| Compound | Space group | System | Theory | Remark | Result |
|---|---|---|---|---|---|
| Bi4Ti3O12 | Pc | Sn on Bi's site, site 2a at 0.45 0.25 0.74 | HSE06 | - | E(+/-) - E_VBM 2.43 eV; E_CBM - E(+/-) 1.40 eV |
| film of fcc Ni(100) on tetragonal Ca4Sb2O(001) | - | - | r2SCAN+rVV10 with HSE06 band edges | this method failed a lab check: a barrier's change between two metals on one substrate | φBn 0.180 eV; φBp 1.18 eV |
| RhScLaSi2 | I-4m2 | (100)-oriented surface, film thickness 4.2 Å | HISS | doubtful | DOS within ~0.2 eV of EF 0.497 states/eV per atom |
| VLi6Cl8 Suzuki phase | - | - | r2SCAN+U | - | ratio of bulk modulus to shear modulus 1.51; longitudinal elastic wave velocity (vl) 5.00 km/s; transverse acoustic velocity 2.97 km/s; average sound speed v_avg 3.29 km/s; ΘD 373 K; amorphous limit of the lattice thermal conductivity 0.89 W m-1 K-1 |
| K2SrP4O12 | I-4 | - | r2SCAN | - | magnitude of the Sr quadrupole coupling constant 2.03 MHz; maximum strontium nuclear quadrupole resonance (NQR) frequency 0.338 MHz; Vzz(P) -8.19 ×10²¹ V/m²; asymmetry parameter of the electric field gradient at P 0.60 |
| WCr3 | P4/mmm | - | r2SCAN | - | DOS at EF with SOC 0.20 per eV per atom; cohesive energy Ec including the spin-orbit interaction 4.38 eV per atom |
| CrNiCuO4 | Imma | - | r2SCAN+U | - | elastic tensor component C11 324 GPa; elastic tensor component C12 132 GPa; elastic tensor component C13 148 GPa; elastic tensor component C22 303 GPa; elastic tensor component C23 164 GPa; elastic tensor component C33 216 GPa |
| V4NbTi | F-43m | - | HSE12s | - | DOS within ~0.2 eV of EF 1.645 states/eV per atom |
| AgInSc2Se4 | P2/m | - | PBEsol | - | V/N 22.6 Å3/atom |
| Im-3m Nb(100) on Pm-3m Mg3NF3(100) | - | - | r2SCAN+rVV10 with HSE06 band edges | this method failed a lab check: a barrier's change between two metals on one substrate | φBn 1.60 eV; φBp 3.88 eV |
| CdMgS2 | Cm | - | r2SCAN | - | number of electrons in occupied 4d states per Cd atom 10; normalized first moment of the occupied Cd 4d projected density of states about the VBM -7.22 eV; number of electrons in occupied 3p states per S atom 5.4; normalized first moment of the occupied S 3p projected density of states about the VBM -1.68 eV |
| Mn2Cs3I8 | R-3m | - | r2SCAN+U+rVV10 | - | DOS at EF with SOC 0.41 per eV per atom |